Simulation summary

When Pb<sub>3</sub>Cd<sub>3</sub>S<sub>2</sub>Se<sub>4</sub> (No. 164) is calculated with PBEsol, the cell volume per atom is 24 Å3/atom.
We ran r2SCAN on CuBe2BS4 (Pmn21) and found that its cell volume per atom is 14 Å3/atom.
When the titanium iridium germanide Ti<sub>2</sub>IrGe<sub>2</sub> (No. 128) is calculated with r2SCAN, the cell volume per atom is 15 Å3/atom.
We ran r2SCAN on Na2ZnPtO4 (P2/c) and found that its cell volume per atom is 11 Å3/atom.